Computed values

zirconia (ZrO2) (#137), at 5 GPa | GGA-PBEsol | entropy at 298.15 K 52.11 J/(mol K); vs observed: ZrO2 (phase not stated) at ambient pressure: standard entropy = 12.03 cal/(mol K) (298 K)
PdAg (#187) | r2SCAN meta-GGA | entropy at 298.15 K 78.16 J/(mol K)
NiAs-type SnCu | GGA-PBEsol | entropy at 298.15 K 78.58 J/(mol K)
Pb3SSe2 (#164) | GGA-PBEsol | entropy at 298.15 K 290.82 J/(mol K)
IrRh (#166) | GGA-PBEsol | entropy at 298.15 K 66.44 J/(mol K)
hexagonal delafossite YCuO2 | GGA-PBEsol | entropy at 298.15 K 100.12 J/(mol K)
B2PSb (I-42d) | PET-OMAD-S (machine-learned potential) | entropy at 298.15 K 64.68 J/(mol K)
Sr3Se2Te (#164) | r2SCAN meta-GGA | entropy at 298.15 K 254.46 J/(mol K)